First-principles data

Task: estimate the r2SCAN+rVV10 result for C17H13N3O6 (P-1).
Answer: ΔE<sub>hull</sub> 472 meV per atom, atomisation energy per atom 5.01 eV/atom and ρ 1.56 g/cc

Task: estimate the r2SCAN+rVV10 result for CdHF (Fmmm, No. 69).
Answer: ΔE<sub>hull</sub> 86 meV per atom, atomisation energy per atom 2.70 eV/atom and ρ 5.32 g/cc

Task: estimate the r2SCAN+rVV10 result for AgSeCl<sub>4</sub> (C2/c, No. 15).
Answer: ΔE<sub>hull</sub> 83 meV per atom, atomisation energy per atom 2.32 eV/atom and ρ 3.63 g/cc

Q: What does r2SCAN+U give for SrCoAsO<sub>6</sub> (P312, No. 149)?
A: The ΔE<sub>hull</sub> is 136 meV per atom and the ρ is 4.73 g/cc.

Q: What does r2SCAN+U give for Co<sub>2</sub>F<sub>5</sub> (Cc, No. 9)?
A: The ΔE<sub>hull</sub> is 65 meV per atom and the ρ is 4.33 g/cc.

Q: What does r2SCAN+rVV10 give for RuSe<sub>2</sub>Br<sub>6</sub> (C2/m, No. 12)?
A: The ΔE<sub>hull</sub> is 47 meV per atom, the atomisation energy per atom is 2.56 eV/atom and the ρ is 4.80 g/cc.

Task: estimate the r2SCAN result for Cs<sub>2</sub>Ba(O<sub>2</sub>)<sub>2</sub> (I-42d, No. 122).
Answer: ΔE<sub>hull</sub> 0.0 meV per atom, atomisation energy per atom 3.66 eV/atom and ρ 4.84 g/cc

Task: estimate the r2SCAN+rVV10 result for C<sub>2</sub>H<sub>3</sub>KN<sub>4</sub>O<sub>4</sub> (P2<sub>1</sub>/c, No. 14).
Answer: ΔE<sub>hull</sub> 574 meV per atom, atomisation energy per atom 4.25 eV/atom and ρ 2.08 g/cc

Q: What does r2SCAN give for Ba2PdUO6 (C2/m)?
A: The ΔE<sub>hull</sub> is 34 meV per atom, the atomisation energy per atom is 5.85 eV/atom, the ρ is 7.33 g/cc and the formation energy with SOC is -2.809 eV/atom.

Q: What does r2SCAN+rVV10 give for CsYTiSe<sub>4</sub> (P2<sub>1</sub>/m, No. 11)?
A: The ΔE<sub>hull</sub> is 42 meV per atom, the atomisation energy per atom is 4.66 eV/atom and the ρ is 4.46 g/cc.

Q: What does r2SCAN+rVV10 give for C<sub>16</sub>H<sub>10</sub>N<sub>4</sub>O<sub>8</sub>Zn<sub>2</sub> (P2<sub>1</sub>/c, No. 14)?
A: The ΔE<sub>hull</sub> is 170 meV per atom, the atomisation energy per atom is 5.29 eV/atom and the ρ is 2.00 g/cc.

Task: estimate the r2SCAN result for Rb<sub>2</sub>Ni<sub>2</sub>PdS<sub>4</sub> (Fmmm, No. 69).
Answer: ΔE<sub>hull</sub> 9 meV per atom, atomisation energy per atom 3.83 eV/atom and ρ 4.17 g/cc

Q: What does r2SCAN give for K<sub>3</sub>TmSc<sub>2</sub>O<sub>6</sub> (C2/m, No. 12) (remark: 4f levels left out)?
A: The ΔE<sub>hull</sub> is 7 meV per atom and the ρ is 4.60 g/cc.

Q: What does r2SCAN give for half-Heusler TaPtGa?
A: The ΔE<sub>hull</sub> is 0.0 meV per atom, the atomisation energy per atom is 6.18 eV/atom, the ρ is 13.58 g/cc and the formation energy with SOC is -0.705 eV/atom.

Q: What does r2SCAN+rVV10 give for C<sub>4</sub>H<sub>12</sub>Cu<sub>3</sub>N<sub>20</sub> (P-1, No. 2)?
A: The ΔE<sub>hull</sub> is 400 meV per atom, the atomisation energy per atom is 4.07 eV/atom and the ρ is 2.19 g/cc.

Task: estimate the r2SCAN+U result for K<sub>2</sub>LaPu<sub>3</sub>O<sub>12</sub> (C2/m, No. 12).
Answer: ΔE<sub>hull</sub> 103 meV per atom and ρ 6.31 g/cc